Formula, Symmetry, Functional, Bulk modulus [GPa]
D022 VAl3, -, r2SCAN meta-GGA, 132
triclinic H3BO3, -, r2SCAN+rVV10, 20
Zn2SiO4 phase III, -, r2SCAN+rVV10, 83
HfZr2Ir3, No. 71, r2SCAN meta-GGA, 205